DFT results

| crystal | symmetry | functional | result |
|---|---|---|---|
| tetragonal CaPbRu2O6 (calcium lead ruthenium oxide) | I-42m, no. 121 | PBEsol | unit cell volume (20 atoms) 233.2 Å³ |
| ErNbSi | P4/nmm | PET-OMat-S (machine-learned potential) | unit-cell volume (Z = 2) 122.8 Å³; volume per atom 20.46 Å³ |
| tetragonal HfTaGe (hafnium tantalum germanide) | P4/nmm, no. 129 | OFR2 | unit-cell volume 107.5 Å³; number of formula units Z 2 |
| tetragonal AgHg2BSe4 | I-4, no. 82 | HSE06 | volume of the conventional unit cell (Z = 2) 385.4 Å³ |
| rhombohedral FeCo3GeSi3 | R3, no. 146 | PET-OMat-S (machine-learned potential) | conventional cell volume (hexagonal axes, Z = 3) 270.7 Å³; volume per atom 11.28 Å³ |
| hexagonal FeAl5 intermetallic | P-62m, no. 189 | SevenNet-0 (machine-learned potential) | unit-cell volume (6 atoms) 86.49 Å³ |
| tetragonal HgCd2I6 (mercury cadmium iodide) | I-42m, no. 121 | PBE | unit cell volume (36 atoms) 2166 Å³ |
| Y2Cr2In | Cmmm | HSE06 | cell volume 215.7 Å³; number of atoms in the cell 10 |
| rhombohedral SbAl2B2As5 | R3m, no. 160 | PET-OMat-S (machine-learned potential) | unit cell volume (hexagonal axes, 30 atoms) 629.5 Å³ |
| cubic Ta2NbRu intermetallic | Fm-3m, no. 225 | r²SCAN | volume of the unit cell (16 atoms) 265.7 Å³ |
| orthorhombic Ba2TiSnO6 (barium titanium tin oxide) | Pmm2, no. 25 | PBE | unit cell volume 139.7 Å³; number of atoms in the cell 10 |
| hcp Y | P63/mmc, no. 194 | r²SCAN | volume of the conventional unit cell (2 atoms) 66.86 Å³; volume per atom 33.43 Å³ |
| monoclinic Nb6W intermetallic | C2/m, no. 12 | MACE-MPA-0 (machine-learned potential) | unit cell volume 250.9 Å³; number of formula units Z 2; volume per atom 17.92 Å³ |
| monoclinic BaZnWF7 (barium zinc tungsten fluoride) | P21/c, no. 14 | r2SCAN+U | unit-cell volume 558.8 Å³; number of formula units Z 4; volume per atom 13.97 Å³ |
| chalcopyrite CuBS2 | - | PET-OMAD-S (machine-learned potential) | unit cell volume 220.0 Å³; number of formula units Z 4 |
| orthorhombic SrLuGaO4 (strontium lutetium gallium oxide) | Pnma, no. 62 | r²SCAN | conventional cell volume 429.5 Å³; number of formula units Z 4 |